compound  space group  theory  result
PdCuGa5  #15  r²SCAN  Drude plasma energy ħΩ_p 4.26 eV; Fermi velocity vF (rms) 7.53 ×10⁵ m/s; ρλ 21.6 ×10⁻¹⁶ Ω m²; smallest intraband plasma frequency 4.13 eV; ωp,max 4.43 eV; figure of merit ρλ along the optimal transport axis 19.9 ×10⁻¹⁶ Ω m²
La4IrPt  #15  r²SCAN  Drude plasma energy ħΩ_p 2.78 eV; Fermi velocity vF (rms) 3.09 ×10⁵ m/s; ρλ 21.0 ×10⁻¹⁶ Ω m²; smallest intraband plasma frequency 2.44 eV; ωp,max 3.04 eV; figure of merit ρλ along the optimal transport axis 17.3 ×10⁻¹⁶ Ω m²
NaHg5  #65  r²SCAN  Drude plasma energy ħΩ_p 6.01 eV; Fermi velocity vF (rms) 10.3 ×10⁵ m/s; ρλ 14.6 ×10⁻¹⁶ Ω m²; smallest intraband plasma frequency 5.83 eV; ωp,max 6.17 eV; figure of merit ρλ along the optimal transport axis 14.3 ×10⁻¹⁶ Ω m²
Co5InAl4  #123  r²SCAN  Drude plasma energy ħΩ_p 3.37 eV; Fermi velocity vF (rms) 4.55 ×10⁵ m/s; ρλ 21.2 ×10⁻¹⁶ Ω m²; smallest intraband plasma frequency 3.02 eV; ωp,max 3.52 eV; figure of merit ρλ along the optimal transport axis 18.9 ×10⁻¹⁶ Ω m²
LaPd2In5  #71  r²SCAN  Drude plasma energy ħΩ_p 4.52 eV; Fermi velocity vF (rms) 7.05 ×10⁵ m/s; ρλ 18.4 ×10⁻¹⁶ Ω m²; smallest intraband plasma frequency 3.87 eV; ωp,max 4.92 eV; figure of merit ρλ along the optimal transport axis 16.3 ×10⁻¹⁶ Ω m²
NiIr  Pnma  r²SCAN  Drude plasma energy ħΩ_p 4.16 eV; Fermi velocity vF (rms) 2.64 ×10⁵ m/s; ρλ 8.48 ×10⁻¹⁶ Ω m²; smallest intraband plasma frequency 3.11 eV; ωp,max 4.85 eV; figure of merit ρλ along the optimal transport axis 6.53 ×10⁻¹⁶ Ω m²
Sc4IrAl12  #229  r²SCAN  Drude plasma energy ħΩ_p 3.42 eV; Fermi velocity vF (rms) 5.43 ×10⁵ m/s; ρλ 24.0 ×10⁻¹⁶ Ω m²
Pd3Ag4Au2  #12  r²SCAN  Drude plasma energy ħΩ_p 5.71 eV; Fermi velocity vF (rms) 9.29 ×10⁵ m/s; ρλ 14.5 ×10⁻¹⁶ Ω m²; smallest intraband plasma frequency 5.06 eV; ωp,max 6.35 eV; figure of merit ρλ along the optimal transport axis 11.8 ×10⁻¹⁶ Ω m²
ScFeNiP2  #119  r²SCAN  Drude plasma energy ħΩ_p 4.08 eV; Fermi velocity vF (rms) 4.76 ×10⁵ m/s; ρλ 15.0 ×10⁻¹⁶ Ω m²; smallest intraband plasma frequency 3.70 eV; ωp,max 4.75 eV; figure of merit ρλ along the optimal transport axis 11.6 ×10⁻¹⁶ Ω m²
La6RuAg5  #65  r²SCAN  Drude plasma energy ħΩ_p 3.57 eV; Fermi velocity vF (rms) 3.76 ×10⁵ m/s; ρλ 15.5 ×10⁻¹⁶ Ω m²; smallest intraband plasma frequency 3.30 eV; ωp,max 3.87 eV; figure of merit ρλ along the optimal transport axis 13.3 ×10⁻¹⁶ Ω m²
YPt4Zn8  #139  r²SCAN  Drude plasma energy ħΩ_p 5.35 eV; Fermi velocity vF (rms) 6.88 ×10⁵ m/s; ρλ 12.4 ×10⁻¹⁶ Ω m²; smallest intraband plasma frequency 4.37 eV; ωp,max 5.77 eV; figure of merit ρλ along the optimal transport axis 11.0 ×10⁻¹⁶ Ω m²
YPt2Cu3  #191  r²SCAN  Drude plasma energy ħΩ_p 4.74 eV; Fermi velocity vF (rms) 7.20 ×10⁵ m/s; ρλ 16.9 ×10⁻¹⁶ Ω m²; smallest intraband plasma frequency 4.20 eV; ωp,max 5.68 eV; figure of merit ρλ along the optimal transport axis 12.4 ×10⁻¹⁶ Ω m²
Ce2PO2  #164  r²SCAN  Drude plasma energy ħΩ_p 0.52 eV; Fermi velocity vF (rms) 0.42 ×10⁵ m/s; ρλ 79.1 ×10⁻¹⁶ Ω m²; smallest intraband plasma frequency 0.05 eV; ωp,max 0.64 eV; figure of merit ρλ along the optimal transport axis 52.9 ×10⁻¹⁶ Ω m²
MgPtCuIn  #216  r²SCAN  Drude plasma energy ħΩ_p 7.99 eV; Fermi velocity vF (rms) 11.9 ×10⁵ m/s; ρλ 9.20 ×10⁻¹⁶ Ω m²
Y4AgAl12  #229  r²SCAN  Drude plasma energy ħΩ_p 3.49 eV; Fermi velocity vF (rms) 5.47 ×10⁵ m/s; ρλ 23.6 ×10⁻¹⁶ Ω m²
La5Ru2  #15  r²SCAN  Drude plasma energy ħΩ_p 1.95 eV; Fermi velocity vF (rms) 2.15 ×10⁵ m/s; ρλ 30.2 ×10⁻¹⁶ Ω m²; smallest intraband plasma frequency 1.77 eV; ωp,max 2.22 eV; figure of merit ρλ along the optimal transport axis 25.1 ×10⁻¹⁶ Ω m²
ScCuIn2  #63  r²SCAN  Drude plasma energy ħΩ_p 3.72 eV; Fermi velocity vF (rms) 4.93 ×10⁵ m/s; ρλ 18.7 ×10⁻¹⁶ Ω m²; smallest intraband plasma frequency 3.40 eV; ωp,max 4.13 eV; figure of merit ρλ along the optimal transport axis 15.3 ×10⁻¹⁶ Ω m²
Co4Ga3Ge  #123  r²SCAN  Drude plasma energy ħΩ_p 4.46 eV; Fermi velocity vF (rms) 5.17 ×10⁵ m/s; ρλ 13.3 ×10⁻¹⁶ Ω m²; smallest intraband plasma frequency 2.92 eV; ωp,max 5.06 eV; figure of merit ρλ along the optimal transport axis 10.4 ×10⁻¹⁶ Ω m²
Pd6CuAl5  #71  r²SCAN  Drude plasma energy ħΩ_p 7.03 eV; Fermi velocity vF (rms) 8.90 ×10⁵ m/s; ρλ 9.23 ×10⁻¹⁶ Ω m²; smallest intraband plasma frequency 6.73 eV; ωp,max 7.44 eV; figure of merit ρλ along the optimal transport axis 8.43 ×10⁻¹⁶ Ω m²
Ba2AgSn6  #164  r²SCAN  Drude plasma energy ħΩ_p 4.25 eV; Fermi velocity vF (rms) 7.13 ×10⁵ m/s; ρλ 21.3 ×10⁻¹⁶ Ω m²; smallest intraband plasma frequency 2.80 eV; ωp,max 4.81 eV; figure of merit ρλ along the optimal transport axis 16.7 ×10⁻¹⁶ Ω m²
antifluorite Be2B  Fm-3m  r²SCAN  Drude plasma energy ħΩ_p 9.19 eV; Fermi velocity vF (rms) 10.4 ×10⁵ m/s; ρλ 6.15 ×10⁻¹⁶ Ω m²
Ba6IrAgAu2  #146  r²SCAN  Drude plasma energy ħΩ_p 1.67 eV; Fermi velocity vF (rms) 3.03 ×10⁵ m/s; smallest intraband plasma frequency 1.44 eV; ωp,max 2.06 eV
Th(BH4)3  #226  r²SCAN  Drude plasma energy ħΩ_p 1.78 eV; Fermi velocity vF (rms) 2.37 ×10⁵ m/s; ρλ 39.4 ×10⁻¹⁶ Ω m²; charge-current spin polarization Pj 86 %
Zr2ZnGa3  Fmmm  r²SCAN  Drude plasma energy ħΩ_p 4.01 eV; Fermi velocity vF (rms) 6.12 ×10⁵ m/s; ρλ 19.4 ×10⁻¹⁶ Ω m²; smallest intraband plasma frequency 2.46 eV; ωp,max 6.00 eV; figure of merit ρλ along the optimal transport axis 9.14 ×10⁻¹⁶ Ω m²
Nb5AlAs2  #140  r²SCAN  Drude plasma energy ħΩ_p 3.08 eV; Fermi velocity vF (rms) 3.63 ×10⁵ m/s; ρλ 20.8 ×10⁻¹⁶ Ω m²; smallest intraband plasma frequency 2.79 eV; ωp,max 3.58 eV; figure of merit ρλ along the optimal transport axis 16.5 ×10⁻¹⁶ Ω m²
Y3Pd2Zn  P4/mmm  r²SCAN  Drude plasma energy ħΩ_p 4.54 eV; Fermi velocity vF (rms) 5.29 ×10⁵ m/s; ρλ 13.2 ×10⁻¹⁶ Ω m²; smallest intraband plasma frequency 3.22 eV; ωp,max 5.07 eV; figure of merit ρλ along the optimal transport axis 10.7 ×10⁻¹⁶ Ω m²
La3Pt2Al9  #71  r²SCAN  Drude plasma energy ħΩ_p 3.13 eV; Fermi velocity vF (rms) 4.45 ×10⁵ m/s; ρλ 23.9 ×10⁻¹⁶ Ω m²; smallest intraband plasma frequency 2.39 eV; ωp,max 3.45 eV; figure of merit ρλ along the optimal transport axis 19.7 ×10⁻¹⁶ Ω m²
Y4AuC2Sb  #187  r²SCAN  Drude plasma energy ħΩ_p 3.38 eV; Fermi velocity vF (rms) 4.77 ×10⁵ m/s; ρλ 24.6 ×10⁻¹⁶ Ω m²; smallest intraband plasma frequency 1.02 eV; ωp,max 4.07 eV; figure of merit ρλ along the optimal transport axis 17.6 ×10⁻¹⁶ Ω m²
Sr2CaSn5  #63  r²SCAN  Drude plasma energy ħΩ_p 2.77 eV; Fermi velocity vF (rms) 4.92 ×10⁵ m/s; ρλ 33.2 ×10⁻¹⁶ Ω m²; smallest intraband plasma frequency 2.16 eV; ωp,max 3.06 eV; figure of merit ρλ along the optimal transport axis 27.0 ×10⁻¹⁶ Ω m²
Y2ScNi9  #166  r²SCAN  Drude plasma energy ħΩ_p 2.83 eV; Fermi velocity vF (rms) 2.51 ×10⁵ m/s; ρλ 16.8 ×10⁻¹⁶ Ω m²; smallest intraband plasma frequency 2.45 eV; ωp,max 3.00 eV; figure of merit ρλ along the optimal transport axis 15.6 ×10⁻¹⁶ Ω m²
Mg2Cu5Zn5  #47  r²SCAN  Drude plasma energy ħΩ_p 6.89 eV; Fermi velocity vF (rms) 8.88 ×10⁵ m/s; ρλ 9.72 ×10⁻¹⁶ Ω m²; smallest intraband plasma frequency 6.32 eV; ωp,max 7.76 eV; figure of merit ρλ along the optimal transport axis 8.29 ×10⁻¹⁶ Ω m²
EuOsRhSi2  #119  r²SCAN  Drude plasma energy ħΩ_p 3.68 eV; Fermi velocity vF (rms) 3.75 ×10⁵ m/s; ρλ 15.1 ×10⁻¹⁶ Ω m²; smallest intraband plasma frequency 3.32 eV; ωp,max 4.32 eV; figure of merit ρλ along the optimal transport axis 11.6 ×10⁻¹⁶ Ω m²